DFT results

DFT-r2SCAN run on Fe6GaSb3 in P63/m finished: atomic volume = 17.1 Å³ per atom
r2SCAN+rVV10 run on KIr2O2Cl6 in Immm finished: atomic volume = 21.0 Å³ per atom
DFT-r2SCAN run on Sc3ZnC2 in P63/mmc finished: compression modulus = 81 GPa
DFT-r2SCAN run on TiFe2Al5 in I4/mmm finished: L* = 79, CIELAB a* = 1, b* value = 2, chroma (C*_ab) = 3
DFT-r2SCAN run on Pr2Mn3Sb4S12 in P-1 finished: average Bader volume of Pr = 19.2 Å³, average Bader volume of Mn = 11.9 Å³, average Bader volume of Sb = 22.1 Å³, average Bader volume of S = 26.0 Å³
DFT-r2SCAN run on CsNi2F6(100) surface in Fd-3m, terminated by F over 2 Ni finished: work function φ = 5.17 eV
r2SCAN with HSE06 band edges run on β-barium pentafluoroaluminate, Y replacing Ba (YBa), 4e (0.28, 0.23, 0.02), under optimal growth conditions for forming this defect finished: formation energy at the VBM for charge state +1 = -5.94 eV, formation energy at the VBM for charge state 0 = 2.65 eV, formation energy at the VBM for charge state -1 = 12.02 eV
TPSSh run on Hf4ZrS6Se4 in P3m1 finished: calculated minimum vertical band gap = 1.897 eV
MS2 run on TiOCl in Pmmn (remark: in its own antiferromagnetic order) finished: total magnetic moment per atom = 0.00 μ_B/atom
r2SCAN+rVV10 run on NaMgSb in P4/nmm, at 300 K finished: κ_lat (a axis) = 3.2 W/m-K, lattice thermal conductivity along the b axis = 3.2 W/m-K, κ_L,c = 1.9 W/m-K
DFT-r2SCAN run on Ca2Pt2In in Immm (remark: metallic, and in good metals electrons carry most of the heat) finished: bulk/shear modulus ratio = 2.39, longitudinal sound velocity = 3.87 km s⁻¹, transverse speed of sound = 2.01 km s⁻¹, Debye velocity = 2.25 km s⁻¹, T_D = 237 K, theoretical minimum κ_L = 0.55 W/m-K
DFT-r2SCAN run on Hf4C3O in Cmmm finished: formation enthalpy = -1.57 eV per atom
DFT-HSE06 run on NiTaP2 in P63/mmc finished: lowest optical-branch frequency at the BZ center (negative for an imaginary mode) = 95.90 1/cm
r2SCAN with HSE06 band edges run on Li2B6O9F2 in Cc, native F interstitial (F(i)) finished: (0/1-) charge transition level above the VBM = 2.08 eV, (0/1-) charge transition level below the CBM = 6.04 eV
DFT (LDA) run on SnGe3 in P3m1 finished: density of states within about 0.2 eV of the Fermi energy = 0.099 states/eV per atom
DFT-r2SCAN run on TiIr2 in Cmmm finished: L* = 81, CIELAB a* = 0.00, b* value = -2, chroma (C*_ab) = 2
DFT-HSE06 run on Sr3Ca5Mn3Fe5O24 in P1 finished: highest Fe on-site moment magnitude within atom-centered spheres = 3.56 μB, highest Mn on-site moment magnitude within atom-centered spheres = 2.77 μB
r2SCAN, Reuss's bound at 300 K run on Mn3Co8Si5 in Pm-3m finished: r2SCAN Reuss-averaged bulk modulus at 300 K = 226.1 GPa
DFT-r2SCAN run on NbCrB2 in Amm2 finished: average Bader volume of Nb = 11.9 Å³, average Bader volume of Cr = 9.9 Å³, average Bader volume of B = 8.8 Å³
r2SCAN+U+rVV10 run on Cu2PuI8 in C2/m finished: principal EFG component V_zz at the Cu site = 3.13 ×10²¹ V/m², EFG asymmetry parameter η at the Cu site = 0.86, size of the Cu NMR quadrupolar coupling C_Q = 16.6 MHz, highest-frequency Cu NQR line = 9.29 MHz
DFT-r2SCAN run on InGa5B2N8 in R3m finished: density = 5.868 g/cm³, ⟨d_NN⟩ = 1.808 Å, a-axis lattice constant = 3.095 Å, lattice parameter c = 61.09 Å, mean distance between the N site and its first-shell neighbors = 1.900 Å
DFT-HSE06 run on Cs2MnS2 in Ibam finished: high-frequency relative permittivity = 3.78, refr. index = 1.94, linear birefringence = 0.150, sub-bandgap reflectance = 0.103, electronic polarizability α_e = 18.3 Å³ per formula unit
DFT-r2SCAN run on Ti2Pd2GaBi in I-42d finished: size of the Ga NMR quadrupolar coupling C_Q = 5.67 MHz, highest-frequency Ga NQR line = 2.83 MHz, principal EFG component V_zz at the Bi site = 3.97 ×10²¹ V/m², EFG asymmetry parameter η at the Bi site = 0.00, size of the Bi NMR quadrupolar coupling C_Q = 40.5 MHz, highest-frequency Bi NQR line = 6.75 MHz
DFT-r2SCAN run on SrCa2WO6 in R-3 finished: density-of-states mass of conduction electrons = 3.0 m_e, effective density of states for electrons at T = 300 K = 1.3e+20 cm⁻³, CB1–CB2 separation = 0.21 eV, hole mass = 3.7 m_e, density of states effective mass of holes = 8.7 m_e, effective density of states for holes at T = 300 K = 6.5e+20 cm⁻³